compound & space group & theory & remark & result \\
\hline
IrFeSrO6 & P312 & r2SCAN+U and PBEsol+U & signs depend on the cell's orientation & piezoelectric stress constant (e14) -0.35 C/m²; piezoelectric stress constant (e22) -0.22 C/m² \\
Ti4Sc2O9 & Cc & r2SCAN+U and HSE06 & signs depend on the cell's orientation & piezoelectric stress constant (e11) 0.36 C/m²; piezoelectric stress constant (e12) 0.25 C/m²; piezoelectric stress constant (e13) 0.11 C/m²; piezoelectric stress constant (e15) 0.36 C/m²; piezoelectric stress constant (e24) -0.14 C/m²; piezoelectric stress constant (e26) 0.05 C/m² \\
half-Heusler SnPtHf & - & DFT-r2SCAN & signs depend on the cell's orientation & piezoelectric stress constant (e14) 0.00 C/m² \\
copper iron sulfide & I-42d & r2SCAN and HSE06 & signs depend on the cell's orientation & piezoelectric stress constant (e14) -0.03 C/m²; piezoelectric stress constant (e36) 0.09 C/m² \\
magnesium metavanadate & Amm2 & DFT-r2SCAN & signs depend on the cell's orientation & piezoelectric stress constant (e15) 0.02 C/m²; piezoelectric stress constant (e24) -0.16 C/m²; piezoelectric stress constant (e31) 0.09 C/m²; piezoelectric stress constant (e32) -0.16 C/m²; piezoelectric stress constant (e33) 0.32 C/m² \\
GaFeNiO4 & P4_122 & r2SCAN+U and HSE06 & signs depend on the cell's orientation & piezoelectric stress constant (e14) 0.00 C/m² \\
YBaSi4N7 & P6_3mc & DFT-r2SCAN & signs depend on the cell's orientation & piezoelectric stress constant (e15) -0.15 C/m²; piezoelectric stress constant (e31) -0.21 C/m²; piezoelectric stress constant (e33) 0.16 C/m² \\
CsGa3 & I-4m2 & DFT-r2SCAN & signs depend on the cell's orientation & piezoelectric stress constant (e15) 0.21 C/m²; piezoelectric stress constant (e31) 0.00 C/m² \\
AlPSe3S & P1 & r2SCAN+rVV10 and r2SCAN & signs depend on the cell's orientation & piezoelectric stress constant (e31) -0.11 C/m²; piezoelectric stress constant (e32) 0.14 C/m²; piezoelectric stress constant (e33) 0.04 C/m²; piezoelectric stress constant (e34) 0.02 C/m²; piezoelectric stress constant (e35) 0.03 C/m²; piezoelectric stress constant (e36) 0.14 C/m² \\